First-principles data

r2SCAN gives Ni6Pt2Ge (C2/m) an E_above_hull of 82 meV atom⁻¹, a cohesive energy (E_coh) of 4.89 eV atom⁻¹, a density of states at the Fermi energy of 0.90 per eV per atom, a Sommerfeld parameter γ from the bare DOS at EF of 18.99 mJ/(mol K²), a density of 12.52 g/cm^3 and a formation energy with SOC of -0.089 eV atom⁻¹.

r2SCAN gives Au3AlBi2 (Pm) an E_above_hull of 86 meV atom⁻¹, a cohesive energy (E_coh) of 3.15 eV atom⁻¹, a density of states at the Fermi energy of 0.35 per eV per atom, a Sommerfeld parameter γ from the bare DOS at EF of 4.92 mJ/(mol K²), a density of 12.99 g/cm^3 and a formation energy with SOC of -0.065 eV atom⁻¹.

r²SCAN+rVV10 gives Ba6Ge2ON (Fm-3m) an E_above_hull of 50 meV atom⁻¹, a cohesive energy (E_coh) of 3.99 eV atom⁻¹, a density of states at the Fermi energy of 0.72 per eV per atom, a Sommerfeld parameter γ from the bare DOS at EF of 17.1 mJ/(mol K²) and a density of 5.32 g/cm^3.

r2SCAN predicts that Sc6Ni5Cu (Cmmm) has an E_above_hull of 3 meV atom⁻¹, a cohesive energy (E_coh) of 4.71 eV atom⁻¹, a density of states at the Fermi energy of 0.66 per eV per atom, a Sommerfeld parameter γ from the bare DOS at EF of 18.7 mJ/(mol K²) and a density of 5.49 g/cm^3.

r2SCAN gives Ti2PbC MAX phase a CV at 50 K of 18.8 J/(mol K), a CV at 100 K of 42.8 J/(mol K), a CV at 200 K of 70.0 J/(mol K), a CV at 298 K of 82.8 J/(mol K), a CV at 600 K of 94.8 J/(mol K) and a CV at 1000 K of 98.0 J/(mol K).

PBEsol+DMFT gives SrCuO4(0 0 1) (P-1) (film thickness 18.4 Å) an electronic specific-heat coefficient γ of 3.942 mJ/(mol K²).

r2SCAN gives BP3N6 (P21/c) a CV at 50 K of 4 J/(mol K), a CV at 100 K of 24 J/(mol K), a CV at 200 K of 76 J/(mol K), a CV at 298 K of 121 J/(mol K), a CV at 600 K of 196 J/(mol K) and a CV at 1000 K of 227 J/(mol K).

r2SCAN gives Sr2AuGa (P2_1/m) an E_above_hull of 50 meV atom⁻¹, a cohesive energy (E_coh) of 3.07 eV atom⁻¹, a density of states at the Fermi energy of 0.65 per eV per atom, a Sommerfeld parameter γ from the bare DOS at EF of 6.08 mJ/(mol K²), a density of 6.03 g/cm^3 and a formation energy with SOC of -0.621 eV atom⁻¹.

r2SCAN predicts that Ca3Ag2Zn4 (C2/m) has an E_above_hull of 29 meV atom⁻¹, a cohesive energy (E_coh) of 2.26 eV atom⁻¹, a density of states at the Fermi energy of 0.57 per eV per atom, a Sommerfeld parameter γ from the bare DOS at EF of 12.06 mJ/(mol K²) and a density of 4.96 g/cm^3.

r2SCAN predicts that FePt8Cu2 (C2/m) has an E_above_hull of 35 meV atom⁻¹, a cohesive energy (E_coh) of 5.43 eV atom⁻¹, a density of states at the Fermi energy of 0.78 per eV per atom, a Sommerfeld parameter γ from the bare DOS at EF of 20.1 mJ/(mol K²), a density of 18.19 g/cm^3 and a formation energy with SOC of -0.158 eV atom⁻¹.

r2SCAN gives CePm2Sm3N6 (C2/m) an E_above_hull of 2 meV atom⁻¹, a density of states at the Fermi energy of 0.37 per eV per atom, a Sommerfeld parameter γ from the bare DOS at EF of 10.6 mJ/(mol K²), a density of 8.22 g/cm^3 and a net magnetization M excluding the 4f moments of promethium and samarium of 0.00 μB per formula unit.

r2SCAN gives Cr2GaC (R-3m) an E_above_hull of 21 meV atom⁻¹, a cohesive energy (E_coh) of 4.44 eV atom⁻¹, a density of states at the Fermi energy of 0.42 per eV per atom, a Sommerfeld parameter γ from the bare DOS at EF of 3.96 mJ/(mol K²) and a density of 6.48 g/cm^3. As measured, Cr2GaC (Cr2AlC type, P63/mmc) has a Sommerfeld coefficient of 20.248 mJ/(mol K²) (specific heat). As measured, Cr2GaC (P63/mmc) has a density of 6.81 g/cm³ (theoretical density from lattice parameters).

r2SCAN predicts that Ca2Ru3RhSi4 (P-4m2) has an E_above_hull of 3 meV atom⁻¹, a cohesive energy (E_coh) of 5.57 eV atom⁻¹, a density of states at the Fermi energy of 0.45 per eV per atom, a Sommerfeld parameter γ from the bare DOS at EF of 10.6 mJ/(mol K²) and a density of 5.92 g/cm^3.

r²SCAN+rVV10 gives Zr6OsCl15 (Im-3m) an E_above_hull of 4 meV atom⁻¹, a cohesive energy (E_coh) of 4.91 eV atom⁻¹, a density of states at the Fermi energy of 0.40 per eV per atom, a Sommerfeld parameter γ from the bare DOS at EF of 20.9 mJ/(mol K²), a density of 3.85 g/cm^3 and a formation energy with SOC of -1.997 eV atom⁻¹.

r2SCAN gives Hf2VZn (P4/mmm) an E_above_hull of 0.0 meV atom⁻¹, a cohesive energy (E_coh) of 4.88 eV atom⁻¹, a density of states at the Fermi energy of 0.36 per eV per atom, a Sommerfeld parameter γ from the bare DOS at EF of 3.36 mJ/(mol K²), a density of 10.74 g/cm^3 and a formation energy with SOC of -0.167 eV atom⁻¹.

r2SCAN predicts that CaAl3 (Pmmn) has an E_above_hull of 56 meV atom⁻¹, a cohesive energy (E_coh) of 3.43 eV atom⁻¹, a density of states at the Fermi energy of 0.36 per eV per atom, a Sommerfeld parameter γ from the bare DOS at EF of 3.40 mJ/(mol K²) and a density of 2.35 g/cm^3.

PBEsol+DMFT gives a (110) film of CoGaGe (about 10 Å thick (on the ordered crystal's own axes), with Fe for the outermost Co) an electronic specific-heat coefficient γ of 11.316 mJ/(mol K²).

r²SCAN+DMFT at 600 K with a fixed double counting gives Ni5Si (Cmmm) a DMFT magnetic-ion character of the band-edge states (lesser of the two edge values, 0 if there is no gap or a broad band defines it) of 0.00 % and an electronic heat capacity coefficient by DMFT of 23.4 mJ/(mol K²).

PBEsol+DMFT predicts that CoIrNiPtCu6 (Pm) (superlattice period 1 + 1) has an electronic specific-heat coefficient γ of 42.89 mJ/(mol K²).

r2SCAN predicts that LaPt2GaSi (P4/nmm) has an E_above_hull of 31 meV atom⁻¹, a cohesive energy (E_coh) of 5.68 eV atom⁻¹, a density of states at the Fermi energy of 0.50 per eV per atom, a Sommerfeld parameter γ from the bare DOS at EF of 5.90 mJ/(mol K²), a density of 11 g/cm^3 and a formation energy with SOC of -1.109 eV atom⁻¹.

r²SCAN+rVV10 gives Ta7Se12 (C2/m) an E_above_hull of 0.0 meV atom⁻¹, a cohesive energy (E_coh) of 5.69 eV atom⁻¹, a density of states at the Fermi energy of 0.38 per eV per atom, a Sommerfeld parameter γ from the bare DOS at EF of 17.1 mJ/(mol K²), a density of 9.18 g/cm^3 and a formation energy with SOC of -0.913 eV atom⁻¹.

r2SCAN predicts that ZrPtGe (F-43m) has a CV at 50 K of 20.1 J/(mol K), a CV at 100 K of 48.0 J/(mol K), a CV at 200 K of 66.0 J/(mol K), a CV at 298 K of 70.8 J/(mol K), a CV at 600 K of 73.8 J/(mol K) and a CV at 1000 K of 74.4 J/(mol K).

r2SCAN predicts that Sr2MgPt3As4 (P-4m2) has an E_above_hull of 90 meV atom⁻¹, a cohesive energy (E_coh) of 4.29 eV atom⁻¹, a density of states at the Fermi energy of 0.24 per eV per atom, a Sommerfeld parameter γ from the bare DOS at EF of 5.7 mJ/(mol K²), a density of 8.77 g/cm^3 and a formation energy with SOC of -0.895 eV atom⁻¹.

PBEsol+DMFT predicts that FeMo5Ge2 (P-4m2) has an electronic specific-heat coefficient γ of 28.384 mJ/(mol K²).